Compound  Symmetry  Case  Theory  Remark  Result  measured
TiAlN2  No. 123  -  GGA-PBEsol  without LO-TO splitting  top optical phonon 599 cm⁻¹  -
Li2ThSb2  P-3m1  -  HSE06 hybrid DFT  -  calculated band gap 0.82 eV  -
cristobalite-type BAsO4  No. 82  at 9 GPa  GGA-PBEsol  -  mean electron mass 0.62 electron masses  -
SmBN2  No. 166  -  r2SCAN meta-GGA  -  density 5.16 g/cm³; energy above competing phases 84 meV/atom  SmBN2 (monoclinic): density = 6.7 g/cm³ (X-ray density)
TaNbO5  Pmc21  neutral Ta-on-Nb antisite, 28-atom cell, from the pure elements  PW91  doubtful: it includes the strain energy of another functional's geometry  defect formation energy -0.65 eV  -
Ca3Rh4Ge4  I-43m  -  GGA-PBEsol  -  phonon-limited resistivity at 300 K along the best direction 67.06 μΩ cm; ratio of the highest to the lowest resistivity by direction 1.00; phonon-limited resistivity at 77 K by Ziman's formula 11.52 μΩ cm; rise of the phonon-limited resistivity with temperature at 300 K 0.36 % per K; Drude lifetime of the electrons at 300 K 11.4 fs; plasma energy in PBEsol 2.53 eV  -
ZnGa2ZrN4  No. 160  -  r2SCAN+rVV10  -  density 6.21 g/cm³; energy above competing phases 20 meV/atom; cohesive energy 5.04 eV/atom  -
La3Ir4Ge13  No. 223  -  r2SCAN meta-GGA  -  net moment 0.00 μB per atom  -
Ba2TaRhSe6  No. 164  -  r2SCAN+rVV10  -  density 6.64 g/cm³; energy above competing phases 18 meV/atom; cohesive energy 4.90 eV/atom  -
Cd2Cr4SeS7  R3m  -  r2SCAN meta-GGA  -  density 4.41 g/cm³; energy above competing phases 4 meV/atom; cohesive energy 3.80 eV/atom  -
NaZr2TiF11  No. 12  -  r2SCAN meta-GGA  -  net moment 0.00 μB per atom  -
Mg2ZnO3  No. 139  +2.25% biaxial strain in the (001) plane, other dimensions held  MS2  -  hole mass (harmonic mean over directions) 0.875 m_e  -
SrHg2Bi  No. 63  -  r2SCAN meta-GGA  -  net moment 0.00 μB per atom  -
LiBa2CuAs2  No. 187  -  GGA-PBE  -  calculated band gap 0.18 eV  -
Mn2Fe3Ti3O12  P1  -  r2SCAN+U  -  magnetisation 0.00 T; lead of parallel spins over the best other order -79 meV per magnetic atom  -
ScVB4  No. 191  -  GGA-PBEsol  -  resistivity at 300 K 10.1 μΩ cm  -
LaCe3O4Cl4  P4mm  -  r2SCAN+D3  -  density 5.58 g/cm³; energy above competing phases 15 meV/atom  -
ErRh4B4  I41/acd  -  r2SCAN meta-GGA  -  density 9.98 g/cm³; energy above competing phases 21 meV/atom; states at Fermi level 0.52 per eV per atom  -
LuPdAu  I4mm  -  r2SCAN meta-GGA  -  energy of formation -0.90 eV per atom  -
Hf2Ti3Ni9In5  No. 5  -  r2SCAN meta-GGA  -  energy of formation -0.37 eV per atom  -
K2PtP2  No. 63  -  r2SCAN+rVV10  -  calculated band gap 0.62 eV  -
rock-salt BaS  No. 225  -  GGA-PBEsol  -  shear modulus (Hill average) 25.98 GPa; Young's modulus (Hill average) 65.72 GPa; elastic constant C11 104.5 GPa; elastic constant C12 17.65 GPa; elastic constant C44 18.17 GPa; Poisson's ratio (Hill average) 0.265  -
Pd3In3Sn2  No. 160  -  r2SCAN meta-GGA  -  density of states within about 0.2 eV of the Fermi level 0.379 states/eV per atom  -
K2NiCoF6  P4/mmm  -  r2SCAN+U  -  density 3.91 g/cm³; energy above competing phases 0 meV/atom  -
ZrSnTe  No. 129  element: Te  PBEsol, harmonic  -  root-mean-square displacement of Te along one axis at 298 K by PBEsol 0.075 Å  -
NH4Li2Be2F7  Pnma  -  HSE06 hybrid DFT  -  calculated least direct gap 9.78 eV  -
Sc2TcO5  Cmcm  -  r2SCAN meta-GGA  -  volume 12.9 Å³ per atom  -
BAl2P2As  I-4m2  -  GGA-PBEsol  doubtful  mean electronic relative permittivity 10.48; long-wavelength refractive index (mean over directions) 3.238  -
clausthalite (PbSe)  -  (110) slab, 4.3 Å film  revPBE  doubtful: it includes the strain energy of another functional's geometry  surface energy 0.16 J/m²  -
TmPd2Sn  Fm-3m  -  GGA-PBE  -  density 10.85 g/cm³; energy above competing phases -35 meV/atom; states at Fermi level 0.45 per eV per atom  -
Cs3BaSbTe  No. 187  -  HSE06 hybrid DFT  -  calculated least direct gap 1.65 eV  -
WOBr3  No. 71  -  r2SCAN+rVV10  -  net moment 0.00 μB per atom  -